Simulation summary

Sc4PdCu2Zn (space group R-3m) by r²SCAN -> volume-normalized absorption cross section of a small nanosphere in water (400–700 nm) 26 μm²/μm³, volume-normalized absorption cross section of a small nanosphere in water (700–1350 nm) 8.8 μm²/μm³
Fr2KAmCl6 (space group Fm-3m) by r²SCAN+rVV10 shifted to the HSE06 gap -> threshold energy for direct absorption of 10 per micrometer 6.47 eV, direct optical absorption coefficient α at λ = 589 nm 0.00 per μm, ideal solar cell efficiency for a 0.5 μm thick absorber with direct absorption only 0.7 %
KLiIrBr6 (space group P-31c) by r²SCAN+rVV10 -> density of states at the Fermi level 0.37 per eV per atom
Na2Li2SrBi2 (space group R-3m) by r²SCAN+rVV10 -> ΔE_hull 9 meV atom⁻¹, cohesion energy 2.53 eV atom⁻¹, D_calc 4.85 g/cc, energy of formation including the spin-orbit interaction -0.719 eV atom⁻¹
Sn2O3 (space group R-3), O vacancy defect (VO), at the allowed chemical potentials that minimize its formation energy by r²SCAN+rVV10 with HSE06 band edges -> energy of formation for net charge +2 with the electron chemical potential at the VBM 0.75 eV, energy of formation for net charge +1 with the electron chemical potential at the VBM 1.08 eV, energy of formation for net charge 0 with the electron chemical potential at the VBM 1.49 eV, energy of formation for net charge -1 with the electron chemical potential at the VBM 3.71 eV, energy of formation for net charge -2 with the electron chemical potential at the VBM 6.24 eV, energy of formation for net charge -3 with the electron chemical potential at the VBM 9.56 eV
Ba2MgAg3Bi4 (space group P-4m2) by r²SCAN+rVV10 -> closest Ag–Bi contact distance 2.80 angstrom, closest Mg–Bi contact distance 2.96 angstrom, closest Ba–Ag contact distance 3.73 angstrom
antiperovskite Ba3SnO, O_i migration, path: the easiest by r²SCAN+rVV10 on a learned potential's paths -> migration barrier 0.70 eV
PtGa2/Si (110) interface by r²SCAN with HSE06 band edges (remark: this method failed its lab check) -> n-type Schottky barrier 0.66 eV, p-type Schottky barrier 0.46 eV
Ni2MnGe (space group P4/mmm) by r²SCAN -> EFG Vzz (Ni) -5.17 ×10²¹ V/m², asymmetry parameter of the electric field gradient at Ni 0.09, magnitude of CQ(Ni) 20.3 MHz, highest zero-field quadrupole resonance frequency of the Ni nuclei 10.1 MHz, EFG Vzz (Mn) -4.48 ×10²¹ V/m², asymmetry parameter of the electric field gradient at Mn 0.01
YAgSi (space group P63mc), at the lattice parameters of YAgGe by DFT-LDA -> average DOS within approximately ±0.2 eV of the Fermi level 0.168 states/eV per atom
Ca2ScHfSb4 (space group P2/m) by r²SCAN+rVV10 -> Fermi-level DOS projected onto Ca 3d orbitals (per eV per Ca atom) 0.13, Fermi-level DOS projected onto Sc 3d orbitals (per eV per Sc atom) 0.18, Fermi-level DOS projected onto Hf 5d orbitals (per eV per Hf atom) 0.18, Fermi-level DOS projected onto Sb 5s orbitals (per eV per Sb atom) 0.004, Fermi-level DOS projected onto Sb 5p orbitals (per eV per Sb atom) 0.34
MgPtO3 (space group R3c), electrons in the conduction band by HSE06+SOC -> thermoelectric power (TEP) at 300 K with doping of 1e+18 per cubic centimetre -682 uV/K, thermoelectric power (TEP) at 300 K with doping of 1e+19 per cubic centimetre -485 uV/K, thermoelectric power (TEP) at 300 K with doping of 1e+20 per cubic centimetre -290 uV/K, thermoelectric power (TEP) at 300 K with doping of 1e+21 per cubic centimetre -122 uV/K
KCoPO4·H2O (space group Pc) by r²SCAN+U -> dE_g/dP -9.5 meV/GPa, calculated change in band gap per unit volumetric strain 0.49 eV, calculated rate of change of the minimum vertical gap with the natural logarithm of volume 0.44 eV, volume dependence of the magnetic moment, ∂ln m/∂ln V 0.02, hydrostatic bulk modulus 51.8 GPa
PbY2Te4 (space group P2/m) by r²SCANh -> net spin moment 0.00 μB per atom
ordered Mg0.5Zn0.5TiPd2 (space group R-3m) by r²SCAN -> imaginary part of the interband dielectric function at 0.5 eV 88, imaginary part of the interband dielectric function at 0.75 eV 38, imaginary part of the interband dielectric function at 1 eV 17, imaginary part of the interband dielectric function at 1.25 eV 18, imaginary part of the interband dielectric function at 1.5 eV 17, imaginary part of the interband dielectric function at 2 eV 14
MgPb2SnS4 (space group P2/m), +1.2% uniaxial strain along [100] by r²SCAN (remark: without LO-TO splitting) -> top zone-centre optical mode 248 cm⁻¹